{"formula": "cobalt bismuth sulfide CoBiS2", "sg": "C2/m", "xc": "PBEsol", "volume of the unit cell [Å³]": 153.9, "number of atoms in the cell": 8}
{"formula": "tetragonal LLTO (LiLaTi2O6)", "xc": "SevenNet-l3i5 (machine-learned potential)", "unit cell volume [Å³]": 118.5, "number of formula units Z": 1, "volume per atom [Å³]": 11.85}
{"formula": "BiSbS2F2", "sg": "Pmn21", "xc": "r2SCAN+D3(BJ)-ATM+SOC", "volume of the unit cell (Z = 2) [Å³]": 227.0}
{"formula": "Sc-Pd-Zn-Au compound Sc2Pd2ZnAu", "sg": "Amm2", "xc": "HSE12s", "cell volume [Å³]": 207.3, "number of atoms in the cell": 12}
{"formula": "magnesium lead bromide MgPbBr4", "sg": "P2/m", "xc": "LDA", "volume of the conventional unit cell (6 atoms) [Å³]": 168.2, "volume per atom [Å³]": 28.04}
{"formula": "SrMgSi", "sg": "Pnma", "xc": "r2SCAN", "volume of the unit cell [Å³]": 304.7, "number of formula units Z": 4, "volume per atom [Å³]": 25.39}
{"formula": "Mn-Ir-Au compound Mn2Ir3Au3", "sg": "P-4m2", "xc": "PBEsol", "unit cell volume (8 atoms) [Å³]": 118.8}
{"formula": "RbKNaF3", "sg": "Imm2", "xc": "SCAN+rVV10", "unit cell volume [Å³]": 218.3, "number of atoms in the cell": 12}
{"formula": "rubidium lead chloride RbPb2Cl5", "sg": "P21/c", "xc": "optB88-vdW", "conventional cell volume (32 atoms) [Å³]": 905.3, "volume per atom [Å³]": 28.29}
{"formula": "Ni2As", "sg": "Fm-3m", "xc": "AM05", "unit cell volume (12 atoms) [Å³]": 157.6, "volume per atom [Å³]": 13.13}
{"formula": "Cs2SbBr5Cl", "sg": "I4mm", "xc": "r2SCAN+rVV10", "cell volume V (Z = 2) [Å³]": 614.7}
{"formula": "barium indium gallium sulfide BaInGaS4", "sg": "I-4", "xc": "HSE06", "unit-cell volume (Z = 2) [Å³]": 385.3}